First-principles data

When BaMgO2 in P3121 is calculated with HSE06, the unit-cell volume is 202.8 Å³ and the number of atoms in the cell is 12.
We ran HSE06 on orthorhombic MgGeN2 in Pna21 and found that its unit-cell volume (Z = 4) is 186.7 Å³.
We ran r2SCAN on SrCu2GeSe4 in I222, orthorhombic and found that its unit-cell volume is 386.9 Å³ and its number of atoms in the cell is 16.
We ran r²SCAN+rVV10 on Tl7CaCd12Te8F17 in Imm2 and found that its unit-cell volume (Z = 2) is 2068 Å³ and its volume per atom is 22.98 Å³.
We ran r²SCAN+rVV10 on Cs8Cu16AuV7Se32 in P1, triclinic and found that its unit-cell volume is 1658 Å³ and its number of atoms in the cell is 64.
When GeSi4C4Sn in P3m1, trigonal is calculated with GFN1-xTB (tight binding), the unit-cell volume is 135.6 Å³ and the number of formula units Z is 1.
We ran LDA on Sr3GaO in Pm-3m and found that its unit-cell volume (Z = 1) is 125.3 Å³ and its volume per atom is 25.06 Å³.
We ran r²SCAN+U on orthorhombic PrMnO3 and found that its unit-cell volume is 244.2 Å³ and its number of formula units Z is 4.
When Sr2PtNi3 in R-3m is calculated with MACE-MPA-0 (machine-learned potential), the unit-cell volume (hexagonal axes, 18 atoms) is 323.7 Å³ and the volume per atom is 17.98 Å³.
We ran r²SCAN+rVV10 on Ba3(UO2)2(As2O7)(AsO4)2 in C2/c, monoclinic and found that its unit-cell volume is 1734 Å³, its number of atoms in the cell is 112 and its volume per atom is 15.48 Å³.
We ran PBEsol on ordered GaP0.2As0.8 in Cm, monoclinic and found that its unit-cell volume (20 atoms) is 442.3 Å³ and its volume per atom is 22.11 Å³.
When Cs5AuAs2 in R-3m, rhombohedral is calculated with r²SCAN+rVV10, the unit-cell volume (hexagonal axes, Z = 3) is 928.8 Å³.
We ran PBE on InGaAl3N5 in R3m, rhombohedral and found that its unit-cell volume (hexagonal axes) is 356.5 Å³ and its number of formula units Z is 3.
When Hf4AgPd3Cu4 in I4mm, tetragonal is calculated with HSE06, the unit-cell volume is 391.1 Å³ and the number of formula units Z is 2.
When BeZnPo2 in I-42d, tetragonal is calculated with r2SCAN, the unit-cell volume (16 atoms) is 452.5 Å³ and the volume per atom is 28.28 Å³.
We ran PBEsol on CdZnO2 in Pmmm, orthorhombic and found that its unit-cell volume is 137.0 Å³, its number of formula units Z is 3 and its volume per atom is 11.42 Å³.